DFT results

Crystal & Space group & Case & Theory & Result \\
\hline
LuS & Fm-3m & on the lattice of ScS & r2SCAN & density of electronic states g(E) within roughly 0.2 eV on either side of the Fermi level 0.360 states/eV per atom; average v_F 10.69 10⁵ m/s; Drude ħω_p (rms average over x, y and z) 7.944 eV; ρ_0λ averaged over transport directions 8.655 10⁻¹⁶ Ω m² \\
B2NP & P-4m2, no. 115 & - & PET-OMAD-S (machine-learned potential) & G_H 188.5 GPa; E_Hill 441.8 GPa; elastic modulus C11 445.8 GPa; elastic modulus C12 58.30 GPa; elastic modulus C13 133.7 GPa; elastic modulus C33 491.8 GPa \\